{"formula": "w-AlN", "case": "Mo_{Al} defect", "xc": "HSE06", "(2+/3+) triple donor level above the valence band [eV]": 1.05, "(2+/3+) triple donor level below the conduction band [eV]": 4.55, "(+/2+) double donor level above the valence band [eV]": 1.62, "(+/2+) double donor level below the conduction band [eV]": 3.98, "(0/+) donor level above the valence band [eV]": 3.75, "(0/+) donor level below the conduction band [eV]": 1.85}
{"formula": "quartz (SiO2)", "sg": "P3_221, #154", "case": "S_{O} defect", "xc": "HSE06", "remark": "at or just beyond a band edge in HSE06", "(-/0) acceptor level above the valence band [eV]": 8.10, "(-/0) acceptor level below the conduction band [eV]": -0.31}
{"formula": "kermesite (Sb2OS2)", "sg": "P-1, #2", "case": "S_{O} defect, site 2i at 0.07 0.91 0.07", "xc": "r²SCAN+rVV10 with HSE06 band edges", "remark": "further charges may be stable", "(2+/4+) transition level above the valence band [eV]": 0.64, "(2+/4+) transition level below the conduction band [eV]": 1.32, "(0/2+) transition level above the valence band [eV]": 0.94, "(0/2+) transition level below the conduction band [eV]": 1.01}
{"formula": "Pt3Mg2O8", "sg": "C2/m, #12", "case": "Va_{O} defect, site 4i at 0.1 0 0.36", "xc": "DD-RSH-CAM", "remark": "further charges may be stable", "(-/0) acceptor level above the valence band [eV]": 2.70, "(-/0) acceptor level below the conduction band [eV]": 1.43, "(2-/-) double acceptor level above the valence band [eV]": 3.16, "(2-/-) double acceptor level below the conduction band [eV]": 0.97}